Computed values

compound & space group & method & remark & result \\
\hline
Ge3Te4 & R-3m & Boltzmann equation in the hybrid HSE06+D3 & relaxed again to a c axis 7% shorter than its try's & κ$_C$/(κ$_P$ + κ$_C$) at 300 K (phonon BTE, HSE06) 6.78 %; average frequency-normalised phonon broadening at 300 K at the HSE06 level 1.8 % \\
orthorhombic ordered Zr$_{0.5}$Ti$_{0.5}$O$_2$ & P2$_1$2$_1$2 & Boltzmann equation in the hybrid HSE06 & - & κ$_C$/(κ$_P$ + κ$_C$) at 300 K (phonon BTE, HSE06) 20.50 %; ratio of largest to smallest principal lattice thermal conductivity at 300 K from the phonon Boltzmann equation at the HSE06 level 1.52; smallest principal value of the HSE06 BTE lattice thermal conductivity tensor at 300 K 2.78 W/mK; mean ratio of phonon linewidth to phonon frequency at 300 K from the Boltzmann equation with HSE06 force constants 4.76 %; Tr(κ$_{ph}$)/3 at 300 K at the HSE06 level 3.6 W/mK \\
CaSb4O9 & P2/c & Boltzmann equation in the hybrid HSE06 & - & κ$_C$/(κ$_P$ + κ$_C$) at 300 K (phonon BTE, HSE06) 23.00 %; ratio of the largest to the smallest principal lattice thermal conductivity at 300 K calculated with the HSE06 hybrid functional 1.93; smallest eigenvalue of the HSE06 κ$_l$ tensor at 300 K 1.58 W/mK; average frequency-normalised phonon broadening at 300 K at the HSE06 level 3.2 %; average lattice thermal conductivity at 300 K from the Boltzmann transport equation (HSE06) 2.14 W/mK \\
trigonal GaGeO$_3$ & P-31m & Boltzmann equation in the hybrid HSE06 & - & κ$_C$/(κ$_P$ + κ$_C$) at 300 K (phonon BTE, HSE06) 1.62 %; ratio of largest to smallest principal lattice thermal conductivity at 300 K from the phonon Boltzmann equation at the HSE06 level 1.42; smallest eigenvalue of the HSE06 κ$_l$ tensor at 300 K 20.3 W/mK; mean ratio of phonon linewidth to phonon frequency at 300 K from the Boltzmann equation with HSE06 force constants 1.29 %; average lattice thermal conductivity at 300 K from the Boltzmann transport equation (HSE06) 25.89 W/mK \\